Calculated properties

Calculations on MgCdCuO3 (P3m1) with DFT-PBEsol (remark: another spin order may be lower) yield a magnetic moment per formula unit of 0.60 μB.
Calculations on CeCuBi (F-43m) with DFT-PBE (remark: another spin order may be lower) yield a net magnetic moment of 0.83 μB per formula unit.
Calculations on Ca2ScMn6Si6 (I4/mmm, No. 139) with DFT-r2SCAN yield a net magnetic moment per f.u. of 0.00 Bohr magnetons.
With r2SCAN+rVV10, we obtain for Na3SrEu2BiSb2 (Amm2, No. 38) a magnetic moment of 0.00 μB/formula unit.
Calculations on KSbO3-type potassium bismuthate with DFT-r2SCAN yield a net moment per formula unit of 0.00 μB.
Calculations on Ru3Co3Ni (I4mm) with HSEsol (remark: doubtful: the run may have ended in a false, metastable or unconverged electronic or spin state; another spin order may be lower) yield a net moment of 9.73 μB/formula unit.
Calculations on Ag2AuSc3O6 (P-3m1, No. 164) with DFT-r2SCAN yield a net magnetic moment of 0.00 μB per formula unit.
With DFT-PBEsol, we obtain for MnFeRuNi5 (Pmm2) (remark: another spin order may be lower) a total spin moment of 7.47 μB/formula unit.
With DFT-r2SCAN, we obtain for Ti6CuZn (P4/mmm, No. 123) a magnetic moment per formula unit of 0.00 μB.
Calculations on Bi5CuS8 (C2/m, No. 12) with r2SCAN+rVV10 yield a total spin moment per formula unit of 0.00 μB.
Calculations on PbNi2TlF9 (C2/c, No. 15) with DFT-r2SCAN yield a total magnetic moment of 0.00 μB/formula unit.
With DFT-r2SCAN, we obtain for lautite (CuAsS) a net magnetic moment of 0.00 μB/formula unit.
Calculations on Ba2CuP2O8 (C2/m) with DFT-HSE06 (remark: not the ground state) yield a magnetic moment of 1.00 μB per formula unit.
With DFT-r2SCAN, we obtain for Ca2Ni5Cu5 (Pmmm, No. 47) a magnetic moment of 0.00 μB per formula unit.
Calculations on CrIr3 (Pm-3m, No. 221) with DFT-r2SCAN yield a total spin moment per formula unit of 1.38 μB.
Calculations on RhCoHgAl (F-43m, No. 216) with DFT-r2SCAN (remark: another spin order may be lower) yield a total spin moment of 1.49 μB per formula unit.